Calculated properties

compound, symmetry, functional, remark, LO phonon at Γ [cm⁻¹]
barium manganite, No. 186, r2SCAN+U, the highest of several in any direction; with HSE06's ε∞, 690